Simulation summary

With r2SCAN+U, we obtain for trigonal actinium cobalt manganese oxide Ac₃CoMn₂O₉ in P3̄m1 an energy above the convex hull of 18 meV/atom, a DOS(E_F) of 0.10 per eV per atom, a Sommerfeld parameter γ from the bare DOS at E_F of 3.6 mJ/(mol K²), a calculated density of 8.91 g/cm3 and a formation enthalpy with spin-orbit coupling of -2.883 eV per atom.
Calculations on monoclinic calcium zinc germanide Ca₂ZnGe in P2₁/m with r2SCAN meta-GGA yield an energy above the convex hull of 32 meV/atom, a crystal binding energy relative to isolated atoms of 2.94 eV per atom, a DOS(E_F) of 0.07 per eV per atom, a Sommerfeld parameter γ from the bare DOS at E_F of 0.64 mJ/(mol K²) and a calculated density of 3.63 g/cm3.
With r2SCAN meta-GGA, we obtain for CaRhPd2B in P4/mmm an energy above the convex hull of 78 meV/atom, a crystal binding energy relative to isolated atoms of 5.00 eV per atom, a DOS(E_F) of 0.14 per eV per atom, a Sommerfeld parameter γ from the bare DOS at E_F of 1.60 mJ/(mol K²) and a calculated density of 8.08 g/cm3.
Calculations on YScAuZn in F-43m with r2SCAN meta-GGA yield an energy above the convex hull of 65 meV/atom, a crystal binding energy relative to isolated atoms of 3.88 eV per atom, a DOS(E_F) of 0.63 per eV per atom, a Sommerfeld parameter γ from the bare DOS at E_F of 5.92 mJ/(mol K²), a calculated density of 7.85 g/cm3 and a formation enthalpy with spin-orbit coupling of -0.636 eV per atom.
With r2SCAN meta-GGA, we obtain for rhombohedral Y-Rh-Cu compound Y₂Rh₃Cu in R3̄m an energy above the convex hull of 24 meV/atom, a crystal binding energy relative to isolated atoms of 5.40 eV per atom, a DOS(E_F) of 0.76 per eV per atom, a Sommerfeld parameter γ from the bare DOS at E_F of 10.68 mJ/(mol K²) and a calculated density of 8.85 g/cm3.
With r2SCAN meta-GGA, we obtain for SrLa7 in Fm-3m an energy above the convex hull of 77 meV/atom, a crystal binding energy relative to isolated atoms of 3.59 eV per atom, a DOS(E_F) of 1.33 per eV per atom, a Sommerfeld parameter γ from the bare DOS at E_F of 25.20 mJ/(mol K²) and a calculated density of 5.67 g/cm3.
Calculations on orthorhombic Sr-Au-In compound Sr₃Au₄In₄ in Immm with r2SCAN meta-GGA yield an energy above the convex hull of 0.0 meV/atom, a crystal binding energy relative to isolated atoms of 3.30 eV per atom, a DOS(E_F) of 0.36 per eV per atom, a Sommerfeld parameter γ from the bare DOS at E_F of 9.2 mJ/(mol K²), a calculated density of 8.93 g/cm3 and a formation enthalpy with spin-orbit coupling of -0.708 eV per atom.
Calculations on monoclinic lanthanum cobalt zinc carbide La₂Co₂Zn₂C in C2/m with r2SCAN meta-GGA yield an energy above the convex hull of 77 meV/atom, a crystal binding energy relative to isolated atoms of 4.18 eV per atom, a DOS(E_F) of 0.51 per eV per atom, a Sommerfeld parameter γ from the bare DOS at E_F of 8.40 mJ/(mol K²) and a calculated density of 6.88 g/cm3.
Calculations on SnTe2 in P-3m1 with r2SCAN+rVV10 yield an energy above the convex hull of 50 meV/atom, a crystal binding energy relative to isolated atoms of 2.97 eV per atom, a DOS(E_F) of 0.32 per eV per atom, a Sommerfeld parameter γ from the bare DOS at E_F of 2.25 mJ/(mol K²), a calculated density of 6.42 g/cm3 and a formation enthalpy with spin-orbit coupling of -0.149 eV per atom.
Calculations on monoclinic palladium telluride Pd₅Te₂ in C2/c with r2SCAN meta-GGA yield an energy above the convex hull of 72 meV/atom, a crystal binding energy relative to isolated atoms of 3.81 eV per atom, a DOS(E_F) of 0.54 per eV per atom, a Sommerfeld parameter γ from the bare DOS at E_F of 8.82 mJ/(mol K²), a calculated density of 10.35 g/cm3 and a formation enthalpy with spin-orbit coupling of -0.221 eV per atom.
Calculations on orthorhombic Ca-Bi compound Ca₂Bi₃ in Immm with r2SCAN+rVV10 yield an energy above the convex hull of 25 meV/atom, a crystal binding energy relative to isolated atoms of 3.15 eV per atom, a DOS(E_F) of 0.48 per eV per atom, a Sommerfeld parameter γ from the bare DOS at E_F of 5.65 mJ/(mol K²), a calculated density of 7.38 g/cm3 and a formation enthalpy with spin-orbit coupling of -0.722 eV per atom.
With r2SCAN meta-GGA, we obtain for tetragonal yttrium ruthenium palladium germanide YRuPdGe₂ in I4̄m2 an energy above the convex hull of 23 meV/atom, a crystal binding energy relative to isolated atoms of 5.20 eV per atom, a DOS(E_F) of 0.48 per eV per atom, a Sommerfeld parameter γ from the bare DOS at E_F of 5.60 mJ/(mol K²) and a calculated density of 8.30 g/cm3.
With r2SCAN meta-GGA, we obtain for orthorhombic Y-Ni-Ag compound Y₂NiAg in Amm2 an energy above the convex hull of 58 meV/atom, a crystal binding energy relative to isolated atoms of 4.23 eV per atom, a DOS(E_F) of 0.59 per eV per atom, a Sommerfeld parameter γ from the bare DOS at E_F of 5.52 mJ/(mol K²) and a calculated density of 6.39 g/cm3.
With r2SCAN meta-GGA, we obtain for monoclinic lanthanum cerium praseodymium nitride LaCePr₂N₄ in P2/m an energy above the convex hull of 13 meV/atom, a DOS(E_F) of 0.55 per eV per atom, a Sommerfeld parameter γ from the bare DOS at E_F of 10.48 mJ/(mol K²), a calculated density of 7.30 g/cm3 and a total magnetization excluding the 4f moments of praseodymium of 0.56 μB per formula unit.
Calculations on rhombohedral hafnium molybdenum carbide Hf₃MoC₄ in R3̄m with r2SCAN meta-GGA yield an energy above the convex hull of 64 meV/atom, a crystal binding energy relative to isolated atoms of 7.70 eV per atom, a DOS(E_F) of 0.21 per eV per atom, a Sommerfeld parameter γ from the bare DOS at E_F of 4.08 mJ/(mol K²), a calculated density of 11.88 g/cm3 and a formation enthalpy with spin-orbit coupling of -0.798 eV per atom.
With r2SCAN meta-GGA, we obtain for Pd8GaSe2 in P-1 an energy above the convex hull of 47 meV/atom, a crystal binding energy relative to isolated atoms of 3.99 eV per atom, a DOS(E_F) of 0.45 per eV per atom, a Sommerfeld parameter γ from the bare DOS at E_F of 11.6 mJ/(mol K²) and a calculated density of 10.38 g/cm3.